DFT results

Within PBE, Ag2SeP (space group R-3m) is found to have a unit cell volume (hexagonal axes) of 233.7 Å³ and a number of formula units Z of 3.
Within PET-OMAD-S (machine-learned potential), Ge2N4Sn (space group R3m) is found to have a unit cell volume (hexagonal axes, Z = 6) of 464.5 Å³.
Within r²SCAN, Ba4Eu4O15PtZn3 (space group P6_3mc) is found to have a cell volume V (Z = 2) of 791.6 Å³ and a volume per atom of 14.66 Å³.
Within PBEsol, AlGaTe5 (space group I-4) is found to have a unit cell volume (14 atoms) of 424.4 Å³ and a volume per atom of 30.31 Å³.
Within B3LYP, CsGdHgSe3 (space group Cmcm) is found to have a volume of the conventional unit cell (24 atoms) of 838.1 Å³.
Cd2Cl2F4InTl (space group I4mm) was studied in LDA, where its cell volume (Z = 2) equals 391.8 Å³ and its volume per atom equals 19.59 Å³.
GeHfSi (space group F222) was studied in revPBE, where its cell volume V equals 419.0 Å³ and its number of atoms in the cell equals 24.
Within PET-MAD-S 1.6 (machine-learned potential), NiPtSi2 (space group Pmc2_1) is found to have a cell volume (Z = 2) of 106.9 Å³.
Within r2SCAN+U, AgNiO5Y2 (space group C2/m) is found to have a unit cell volume of 256.5 Å³ and a number of formula units Z of 2.
Within PBE+U, FeGe2MnO6 (space group C2/c) is found to have a cell volume (Z = 4) of 488.4 Å³.
BaSrZrSnO6 (space group I-4) was studied in PBE, where its cell volume V (Z = 2) equals 288.3 Å³ and its volume per atom equals 14.41 Å³.
Within r2SCAN+U, elpasolite F6FeNaRb2 is found to have a unit-cell volume of 602.0 Å³, a number of atoms in the cell of 40 and a volume per atom of 15.05 Å³.